DFT results

Compound & Space group & Functional & Remark & Result \\
\hline
K2NpSbO6 & Fm-3m & r²SCAN & - & site moments (Np) 1.80 μB \\
monoclinic Be2Ge2AsP3 & C2, No. 5 & AFQMC on cohesion (against r2SCAN) & - & correction by AFQMC to the cohesive energy 0.05 eV per atom \\
NaCaTiCl6 & C2/c & r2SCAN+U+rVV10 & - & energy above hull 6 meV/atom; density 2.39 g/cm³ \\
orthorhombic Cs2RbTaS2Se2 & Ccc2, No. 37 & vdW-DF-cx & doubtful: it includes the strain energy of another functional's geometry & energy relative to the Fmm2 order -11.66 meV/atom \\